Calculated properties

| compound | theory | remark | minimum thermal conductivity κ_min at room temperature from the Cahill model [W m⁻¹ K⁻¹] | Cahill-Pohl minimum thermal conductivity at high temperature [W m⁻¹ K⁻¹] | v_L [km s⁻¹] | shear wave speed [km s⁻¹] |
|---|---|---|---|---|---|---|
| melt-quenched amorphous Sb0.53Se0.33Ge0.14 | r²SCAN+rVV10 | a learned potential made the glass; its conductivities tend to be high | 0.31 | 0.31 | 2.58 | 1.42 |